Calculations on Np2O3Cl4 (P-1) with r2SCAN+rVV10 yield a formation energy from the elements of -2.52 eV atom⁻¹.
Calculations on La2Pd15Au2 (R-3m) with DFT-r2SCAN yield an unscreened free-carrier plasma energy ħω_p of 2.94 eV, a smallest eigenvalue of the unscreened plasma frequency tensor of 2.73 eV, a lowest-energy plasmon of 8.50 eV, a LSPR quality factor −ε′/ε″ (λ = 633 nm) of 0.14, a solar-weighted absorptance of an optically thick sample of 38 % and a visible light transmittance of a 10 nm film of 24 %.
With r2SCAN with HSE06 band edges, we obtain for a copper interstitial in tetragonal MgF2 (remark: further charges may be stable) a (3+/2+) level's depth below the conduction band minimum of 9.28 eV, a (2+/+) level relative to the valence band maximum of 3.30 eV and a (2+/+) level's depth below the conduction band minimum of 6.17 eV.
With DFT-r2SCAN, we obtain for PdAl2 (I4/mmm) a formation energy from the elements of -0.59 eV atom⁻¹.
With DFT-r2SCAN, we obtain for Hf2ZrNi (P4/mmm) a mean Bader effective charge QB of Hf of 0.54 e, a mean Bader effective charge QB of Zr of 0.39 e and a mean Bader effective charge QB of Ni of -1.46 e.
Calculations on La2NiPdC (P4/mmm) with DFT-r2SCAN yield a number of electrons in occupied 4d states per Pd atom of 9.3, a normalized first moment of the occupied Pd 4d projected density of states about EF of -3.06 eV, a number of electrons in occupied 2p states per C atom of 3.3 and a normalized first moment of the occupied C 2p projected density of states about EF of -3.10 eV.
With DFT-r2SCAN, we obtain for YNiGa (P-62m) a real permittivity ε′ at 633 nm of 3.1 and an ε2 at 633 nm of 21.
With r2SCAN+rVV10, we obtain for Cu2MnHfS4 (Pmn21) a cell volume per atom of 18.5 Å³/atom.
Calculations on BaAl3Si (I4mm) with DFT-HSE06 yield a formation energy from the elements of -0.28 eV atom⁻¹.
Calculations on YNi4In (F-43m) with PET-OMat-S (machine-learned potential) yield a cell volume per atom of 14.5 Å³/atom.
Calculations on Sr3Cu2Sc2O5S2 (I4/mmm) with DFT-r2SCAN yield a bulk modulus B of 100 GPa.
With GW (G0W0 from r2SCAN), we obtain for Ba4Hf3O10 (I4/mmm) a theoretical smallest direct band-gap energy Eg,dir of 5.87 eV, a spectral weight of the quasiparticle peak at the VBM of 0.77, a quasi-particle pole strength at the conduction band bottom of 0.85, a theoretical band gap including spin-orbit coupling of 5.72 eV and a theoretical direct gap Eg,dir with spin-orbit coupling included of 5.78 eV.
Calculations on CeRh2As2 (P4/nmm) with DFT-r2SCAN yield a number of electrons in occupied 4s states per As atom of 1.5, a normalized first moment of the occupied As 4s projected density of states about EF of -12.00 eV, a number of electrons in occupied 4p states per As atom of 3.4 and a normalized first moment of the occupied As 4p projected density of states about EF of -4.32 eV.
With DFT-r2SCAN, we obtain for SrCd3(CO3)4 (R32) a non-SOC r2SCAN band gap of 3.77 eV.
Calculations on NbCoNiB2 (I-4m2) with DFT-r2SCAN yield a CIELAB lightness L* of 80, a CIELAB red-green coordinate a* of 2, a color parameter b* of 8 and a chroma C* of 8.
With vdW-DF-cx, we obtain for Hf2CoAl8 (P4/mmm) a DOS near EF (about ±0.4 eV) of 0.380 states/eV per atom.